Simulation summary

Task: estimate the MACE-MPA-0 (machine-learned potential) result for NaSrLaBr6 [P3].
Answer: minimum optical phonon frequency ω_min at the Γ point (imaginary modes negative) 48.53 cm^-1

Task: estimate the HSE12s result for wurtzite MgTe (biaxially strained by +1.5% in the (0001) plane).
Answer: minimum optical phonon frequency ω_min at the Γ point (imaginary modes negative) 43.41 cm^-1

Task: estimate the rVV10 result for hafnium zirconium titanium selenide (HfZrTiSe6) [P312] (at p = 1.5 GPa).
Answer: minimum optical phonon frequency ω_min at the Γ point (imaginary modes negative) 60.37 cm^-1

Q: What does PBEsol give for InAl2GaBAs5 [Cm] (biaxially strained by +1% in the (001) plane)?
A: The minimum optical phonon frequency ω_min at the Γ point (imaginary modes negative) is 50.44 cm^-1.

Q: What does MEAM (force field) give for CoPd3 intermetallic [P4/mmm] (biaxially strained by +2% in the (001) plane)?
A: The minimum optical phonon frequency ω_min at the Γ point (imaginary modes negative) is 111.9 cm^-1.

Q: What does PET-OMat-S (machine-learned potential) give for B2 TiCo [Pm-3m] (+1% biaxial strain in the (110) plane)?
A: The minimum optical phonon frequency ω_min at the Γ point (imaginary modes negative) is 209.1 cm^-1.

Q: What does r2SCAN+D3(BJ) give for RaSrMgMoO6 [F-43m] (on the lattice of BaSrMgMoO6)?
A: The minimum optical phonon frequency ω_min at the Γ point (imaginary modes negative) is 55.62 cm^-1, the average electronic part of the relative permittivity is 4.521, the direction-averaged n(0) is 2.126 and the refractive index difference ne − no is 0.000.

Q: What does PET-MAD-S 1.6 (machine-learned potential) give for TaPt2 intermetallic [Immm] (shear strain of +3.6% between the [100] and [010] directions)?
A: The minimum optical phonon frequency ω_min at the Γ point (imaginary modes negative) is 98.35 cm^-1.

Q: What does PBEsol give for Cu3PSSe3 [Cm]?
A: The minimum optical phonon frequency ω_min at the Γ point (imaginary modes negative) is 54.06 cm^-1.

Q: What does PBEsol give for Nb3Zr2W3 intermetallic [Immm]?
A: The minimum optical phonon frequency ω_min at the Γ point (imaginary modes negative) is 81.52 cm^-1.

Task: estimate the PBEsol result for TaTiGe2Si2 [Amm2].
Answer: minimum optical phonon frequency ω_min at the Γ point (imaginary modes negative) 109.0 cm^-1, electron-phonon mass enhancement parameter λ 0.454 and electron MFP at 300 K 6.350 nm

Q: What does PET-OMat-S (machine-learned potential) give for MnSi2 [P4/mmm]?
A: The minimum optical phonon frequency ω_min at the Γ point (imaginary modes negative) is 235.4 cm^-1.

Task: estimate the BEEF-vdW result for SrCO3 [R3m] (uniaxial strain ∥ [1-100]: -1%).
Answer: minimum optical phonon frequency ω_min at the Γ point (imaginary modes negative) 65.18 cm^-1

Q: What does LDA give for SiGe4C [I-4m2] (at p = 3 GPa)?
A: The minimum optical phonon frequency ω_min at the Γ point (imaginary modes negative) is 83.03 cm^-1.

Q: What does r2SCAN give for niobium molybdenum silicide (NbMoSi4) [C2/m] (at p = 3 GPa)?
A: The minimum optical phonon frequency ω_min at the Γ point (imaginary modes negative) is 203.2 cm^-1.

Q: What does PBEsol give for Sn3Ge2Si3 [P3m1] (at 0.5 GPa)?
A: The minimum optical phonon frequency ω_min at the Γ point (imaginary modes negative) is 31.83 cm^-1.